Compound & Space group & Theory & Result \\
\hline
NSc$_{4}$Si$_{2}$ & I4/mmm & GGA-PBEsol & conventional cell volume (14 atoms) 246.8 Å³ \\
SrBr$_{2}$ (strontium bromide) & Pnma & PET-OMAD-S+D3(BJ) (machine-learned potential) & conventional cell volume 381.9 Å³; number of atoms in the cell 12 \\
TlCuPaS4 & P21/m & r²SCAN & conventional cell volume (Z = 2) 317.7 Å³; volume per atom 22.69 Å³ \\
WC-type niobium nitride & - & GGA-PBE & conventional cell volume (Z = 1) 21.87 Å³ \\
Nb$_{4}$O$_{5}$ & P4$_{2}$/nmc & r²SCAN & conventional cell volume (Z = 2) 213.7 Å³ \\
As$_{3}$O$_{2}$PTe$_{4}$ & Cm & MACE-MPA-0+D3(BJ) (machine-learned potential) & conventional cell volume (20 atoms) 530.6 Å³; volume per atom 26.53 Å³ \\
NbPt5Cu & P4/mmm & r²SCAN & conventional cell volume 109.8 Å³; number of atoms in the cell 7 \\
NbSi$_{3}$V$_{4}$ & I4/mcm & r²SCAN & conventional cell volume 434.8 Å³; number of formula units Z 4 \\
Hg$_{2}$PbTe$_{4}$Zn & P3m1 & r²SCAN+SOC & conventional cell volume 288.1 Å³; number of formula units Z 1 \\
Cd$_{3}$S$_{2}$Te & P-3m1 & r²SCAN & conventional cell volume 273.6 Å³; number of atoms in the cell 12 \\
MgNa$_{2}$SnTe$_{4}$ & P2/m & r²SCAN+SOC & conventional cell volume 238.6 Å³; number of formula units Z 1 \\
Ge$_{3}$Pb & R3m & GGA-PBEsol & conventional cell volume (hexagonal axes, Z = 6) 649.5 Å³; volume per atom 27.06 Å³ \\
Ba$_{2}$Mg$_{4}$PbSb$_{3}$ & P-4m2 & PET-OMat-S (machine-learned potential) & conventional cell volume 310.1 Å³; number of atoms in the cell 10; volume per atom 31.01 Å³ \\
Al$_{6}$CaSc & P4/mmm & r²SCAN & conventional cell volume (8 atoms) 146.0 Å³ \\
Sr4N2HCl & R-3m & GGA-PBEsol & conventional cell volume (hexagonal axes) 500.4 Å³; number of formula units Z 3 \\
CsBaTa6Cl18 & No. 163 & r²SCAN+rVV10 & conventional cell volume 1310 Å³; number of atoms in the cell 52; volume per atom 25.20 Å³ \\
LiCuBe7 & I41md & r²SCAN & conventional cell volume (36 atoms) 318.2 Å³ \\
Ga$_{2}$O$_{6}$Ti$_{7}$ & C2/m & r²SCAN & conventional cell volume 354.6 Å³; number of atoms in the cell 30 \\
Ba$_{2}$BrP$_{5}$Sb$_{2}$ & P2$_{1}$/m & r²SCAN+rVV10 & conventional cell volume (Z = 2) 584.8 Å³ \\
CsNdCdTe3 & Cmcm & r²SCAN+rVV10 & conventional cell volume 922.8 Å³; number of formula units Z 4 \\
monticellite (CaMgSiO4) & Pnma & MS2 & conventional cell volume (Z = 4) 339.6 Å³; volume per atom 12.13 Å³ \\
K2Sn3Cl8 & C2/m & r²SCAN+rVV10 & conventional cell volume 815.4 Å³; number of atoms in the cell 26 \\
Ba5Zn3Cd3 & P-6m2 & PET-OMat-S (machine-learned potential) & conventional cell volume 386.0 Å³; number of formula units Z 1 \\
AgCu$_{5}$ & P-3m1 & MACE-MPA-0 (machine-learned potential) & conventional cell volume 79.28 Å³; number of formula units Z 1; volume per atom 13.21 Å³ \\